* fluorite plutonium(IV) oxide: r2SCAN magnetic moment 0.00 μB/formula unit
* CuO4Sc2 in #14: r²SCAN+rVV10 (remark: the magnetic order is undecided) magnetic moment 1.00 μB/formula unit
* 6H hexagonal perovskite barium germanate: r2SCAN magnetic moment 0.00 μB/formula unit
* ferric vanadate (FeVO4) in #12: PBEsol (remark: not the ground state) magnetic moment 3.67 μB/formula unit
* AgTi in #164: r2SCAN magnetic moment 0.00 μB/formula unit
* Nb2O14Ti5 in #65: r2SCAN magnetic moment 1.93 μB/formula unit
* Mo3Mn3Ir3SiGe2 in Imm2: r²SCAN+rVV10 (remark: doubtful; another spin order may be lower) magnetic moment 6.23 μB/formula unit
* Ni8Pt2Sb in #12: r2SCAN magnetic moment 4.50 μB/formula unit
* BaCu6P2 in #139: r²SCAN+rVV10 magnetic moment 0.00 μB/formula unit
* MoW4 in #166: r2SCAN magnetic moment 0.00 μB/formula unit
* AgF6LiV in #149: PBEsol (remark: another spin order may be lower) magnetic moment 1.00 μB/formula unit
* Ca2FeO6Sb in #11: r²SCAN+U magnetic moment 0.00 μB/formula unit